Calculated properties

| Formula | Space group | Functional | Result |
|---|---|---|---|
| Sc$_4$CuZn | P4/mmm | DFT-r2SCAN | Sc 3d projected DOS at the Fermi level (states/eV per Sc atom) 0.95; Cu 3d projected DOS at the Fermi level (states/eV per Cu atom) 0.12; Zn 3d projected DOS at the Fermi level (states/eV per Zn atom) 0.014 |
| Mn$_2$SbAs | P$\bar{6}$m2 | DFT-r2SCAN | Mn 3d projected DOS at the Fermi level (states/eV per Mn atom) 0.43; Sb 5s projected DOS at the Fermi level (states/eV per Sb atom) 0.029; Sb 5p projected DOS at the Fermi level (states/eV per Sb atom) 0.29; As 4s projected DOS at the Fermi level (states/eV per As atom) 0.018; As 4p projected DOS at the Fermi level (states/eV per As atom) 0.33 |
| Ca$_4$Mg$_3$In$_2$ | P$\bar{3}$m1 | DFT-r2SCAN | Ca 3d projected DOS at the Fermi level (states/eV per Ca atom) 0.58; In 5s projected DOS at the Fermi level (states/eV per In atom) 0.027; In 5p projected DOS at the Fermi level (states/eV per In atom) 0.85 |
| CaCu$_6$Zn$_6$ | Immm | DFT-r2SCAN | Ca 3d projected DOS at the Fermi level (states/eV per Ca atom) 0.51; Cu 3d projected DOS at the Fermi level (states/eV per Cu atom) 0.076; Zn 3d projected DOS at the Fermi level (states/eV per Zn atom) 0.006 |
| Ba$_2$AgTeO$_6$ | Fm$\bar{3}$m | DFT-r2SCAN | Ag 4d projected DOS at the Fermi level (states/eV per Ag atom) 1.16; Ba 5d projected DOS at the Fermi level (states/eV per Ba atom) 0.011; Te 5s projected DOS at the Fermi level (states/eV per Te atom) 0.004; Te 5p projected DOS at the Fermi level (states/eV per Te atom) 0.043; O 2p projected DOS at the Fermi level (states/eV per O atom) 0.25 |
| MgGa12Al7 | R-3 | DFT-r2SCAN | Ga 4s projected DOS at the Fermi level (states/eV per Ga atom) 0.10; Ga 4p projected DOS at the Fermi level (states/eV per Ga atom) 0.27; Al 3p projected DOS at the Fermi level (states/eV per Al atom) 0.22 |
| Y2Pd9In | P4/mmm | DFT-r2SCAN | Y 4d projected DOS at the Fermi level (states/eV per Y atom) 0.24; Pd 4d projected DOS at the Fermi level (states/eV per Pd atom) 0.40; In 5s projected DOS at the Fermi level (states/eV per In atom) 0.045; In 5p projected DOS at the Fermi level (states/eV per In atom) 0.11 |
| Hf3PdSb7 | Pnma | DFT-r2SCAN | Hf 5d projected DOS at the Fermi level (states/eV per Hf atom) 0.44; Pd 4d projected DOS at the Fermi level (states/eV per Pd atom) 0.12; Sb 5s projected DOS at the Fermi level (states/eV per Sb atom) 0.022; Sb 5p projected DOS at the Fermi level (states/eV per Sb atom) 0.20 |
| BaInIrO6 | P312 | DFT-r2SCAN | Ba 5d projected DOS at the Fermi level (states/eV per Ba atom) 0.11; In 5s projected DOS at the Fermi level (states/eV per In atom) 0.036; In 5p projected DOS at the Fermi level (states/eV per In atom) 0.074; Ir 5d projected DOS at the Fermi level (states/eV per Ir atom) 1.94; O 2p projected DOS at the Fermi level (states/eV per O atom) 0.55 |
| Pd$_3$InSn$_2$ | Cmcm | DFT-r2SCAN | Pd 4d projected DOS at the Fermi level (states/eV per Pd atom) 0.23; In 5s projected DOS at the Fermi level (states/eV per In atom) 0.078; In 5p projected DOS at the Fermi level (states/eV per In atom) 0.42; Sn 5s projected DOS at the Fermi level (states/eV per Sn atom) 0.070; Sn 5p projected DOS at the Fermi level (states/eV per Sn atom) 0.57 |
| Pd$_2$GaSb | P2$_1$/c | DFT-r2SCAN | Pd 4d projected DOS at the Fermi level (states/eV per Pd atom) 0.18; Ga 4s projected DOS at the Fermi level (states/eV per Ga atom) 0.075; Ga 4p projected DOS at the Fermi level (states/eV per Ga atom) 0.20; Sb 5s projected DOS at the Fermi level (states/eV per Sb atom) 0.089; Sb 5p projected DOS at the Fermi level (states/eV per Sb atom) 0.35 |
| Ti$_5$Os$_4$Be | P4/mmm | DFT-r2SCAN | Ti 3d projected DOS at the Fermi level (states/eV per Ti atom) 0.16; Os 5d projected DOS at the Fermi level (states/eV per Os atom) 0.053 |